Ca5Mo2N7 (P-1) by r2SCAN meta-GGA => distance between the nearest molybdenum and nitrogen atoms 1.81 Å, distance between the nearest calcium and nitrogen atoms 2.35 Å
CsLaS2 (R-3m) by r2SCAN+rVV10 => in-plane (ab) electron effective mass 0.57 mₑ, electron effective mass along c 0.61 mₑ
Pt6CdAl (P4/mmm) by r2SCAN meta-GGA => incompressibility 227 GPa
TaNbC2 (R3m), P substitutional on C (PC) (site 3 of 8), with 4.17% phosphorus by HISS => DOS within ~0.4 eV of EF 0.257 states/eV per atom
AcOsAl4Si2 (P4/mmm) by r2SCAN meta-GGA => bandgap calculated with spin–orbit coupling (SOC) 0.00 eV
Ba3MgTa2O9 (P-3m1) by DFT (PBEsol) => E_form -3.11 eV per atom
V2Pd13 (P-1) by r2SCAN meta-GGA => C44 87.2 GPa, C55 69.7 GPa, C66 64.9 GPa, C14 -10.2 GPa, C15 20.0 GPa, C16 18.1 GPa
BaSrTcO4 (I4mm) by r2SCAN shifted to the HSE06 gap => long-wavelength index of refraction 2.24, high-frequency dielectric constant ε∞ 5.01, refractive index at a wavelength of 589 nm 2.37, long-wavelength birefringence 0.147, refractive-index anisotropy at 589 nm 0.249, Abbe number 10
cubic Lu2O3(110) grown on cubic FeCo(110) by r2SCAN+rVV10 (remark: an idealized interface; this method failed its lab check) => inverse interfacial capacitance density in the optical limit -0.3 m²/F, EOT adder in the frozen-ion approximation -0.1 Å
FrWF6 (C2/c) by HSE06 hybrid DFT => computed electronic band gap 2.15 eV
MnNi2Pd2Cu3 (P4mm) by WC => DOS within ~0.2 eV of EF 0.932 states/eV per atom, spin polarization P close to the Fermi level 8.73 %, max. atomic spin moment ms 3.253 μB
ScAg5Zn6 (Immm) by r2SCAN meta-GGA => atomic volume 16.0 Å³ per atom
La4BiAs2 (Cmcm) by r2SCAN+rVV10 => atomic volume 32.9 Å³ per atom
MoVS2Se2 (P3m1), external pressure of 3 GPa by rVV10 => lowest zone-centre optic mode frequency (negative when imaginary) 34.17 cm⁻¹
PtAgRu6 (P4/mmm) by BEEF-vdW => E_form 0.34 eV per atom
scheelite-type YVO4 (I4_1/a), electrons by HSE06 + spin-orbit coupling => Seebeck coefficient S at T = 600 K and doping concentration 1e+18 cm⁻³ -820 uV/K, Seebeck coefficient S at T = 600 K and doping concentration 1e+19 cm⁻³ -621 uV/K, Seebeck coefficient S at T = 600 K and doping concentration 1e+20 cm⁻³ -423 uV/K, Seebeck coefficient S at T = 600 K and doping concentration 1e+21 cm⁻³ -230 uV/K